compound, symmetry, functional, remark, result
TbFe2Ge2, I4/mmm, DFT (r2SCAN), -, non-4f contribution to the total magnetic moment 5.28 μB per formula unit; μ₀M (excl. 4f moments) 0.74 T; percent spin polarization at the Fermi level excluding 4f moments -5
Ba2NdRuO6, Fm-3m, DFT (r2SCAN), -, non-4f contribution to the total magnetic moment 0.00 μB per formula unit
TmFe2B2, I4/mmm, DFT (r2SCAN), -, non-4f contribution to the total magnetic moment 3.26 μB per formula unit; μ₀M (excl. 4f moments) 0.68 T; percent spin polarization at the Fermi level excluding 4f moments 31
ErAcNpO6, P-31c, DFT (r2SCAN), -, non-4f contribution to the total magnetic moment 1 μB per formula unit; μ₀M (excl. 4f moments) 0.079 T
Nd2MgFeO6, P2_1/c, r2SCAN+U, -, non-4f contribution to the total magnetic moment 0.00 μB per formula unit
TmVO3, Pnma, r2SCAN+U, -, non-4f contribution to the total magnetic moment 0.00 μB per formula unit
Ho2Fe3Si5, P4/mnc, DFT (r2SCAN), -, non-4f contribution to the total magnetic moment 0.00 μB per formula unit
quadruple perovskite PrCu3Ru4O12, -, DFT (r2SCAN), 4f levels left out, non-4f contribution to the total magnetic moment 4 μB per formula unit; μ₀M (excl. 4f moments) 0.22 T; percent spin polarization at the Fermi level excluding 4f moments -100